First-principles data

We ran r2SCAN+rVV10 on ordered BaSe0.2S0.8 (Immm) (T = 600 K) and found that its phonon frequency below which 50% of the heat is carried is 35 cm^-1 and its phonon frequency below which 90% of the heat is carried is 85 cm^-1.

When Zr2RuPtBi2 (I-42d) (T = 600 K) is calculated with r²SCAN, the phonon frequency below which 50% of the heat is carried is 47 cm^-1 and the phonon frequency below which 90% of the heat is carried is 91 cm^-1.

When K2CaSi2O5(CO3) (P6322) (T = 300 K) is calculated with r²SCAN, the phonon frequency below which 90% of the heat is carried is 482 cm^-1.

We ran r2SCAN+U+rVV10 on β-TiBr3 (P63/mcm) (T = 300 K) and found that its phonon frequency below which 50% of the heat is carried is 57 cm^-1 and its phonon frequency below which 90% of the heat is carried is 221 cm^-1.

We ran r²SCAN on Ca2NCl (R-3m) (at 300 K) and found that its phonon frequency below which 50% of the heat is carried is 112 cm^-1 and its phonon frequency below which 90% of the heat is carried is 232 cm^-1.

We ran r2SCAN+U on BaYCuFeO5 (P4mm) (at 300 K) and found that its phonon frequency below which 50% of the heat is carried is 69 cm^-1 and its phonon frequency below which 90% of the heat is carried is 284 cm^-1.

We ran r2SCAN+rVV10 on GaS (P-6m2) (T = 600 K) and found that its phonon frequency below which 50% of the heat is carried is 70 cm^-1 and its phonon frequency below which 90% of the heat is carried is 131 cm^-1.

We ran r²SCAN on Na2PtC2 (P-3m1) (T = 600 K) and found that its phonon frequency below which 50% of the heat is carried is 61 cm^-1 and its phonon frequency below which 90% of the heat is carried is 589 cm^-1.

When BiAl2Se4 (P4/nnc) (T = 300 K) is calculated with r2SCAN+rVV10, the phonon frequency below which 50% of the heat is carried is 28 cm^-1 and the phonon frequency below which 90% of the heat is carried is 144 cm^-1.

We ran r²SCAN on Zn2Al2S5 (P21) (T = 600 K) and found that its phonon frequency below which 50% of the heat is carried is 40 cm^-1 and its phonon frequency below which 90% of the heat is carried is 72 cm^-1.

We ran r²SCAN on Tb2Cu(SO4)2(OH)4 (P21/c) (T = 300 K) and found that its phonon frequency below which 90% of the heat is carried is 111 cm^-1.

We ran r²SCAN on CoInCr4Se8 (F-43m) (T = 600 K) and found that its phonon frequency below which 50% of the heat is carried is 41 cm^-1 and its phonon frequency below which 90% of the heat is carried is 127 cm^-1.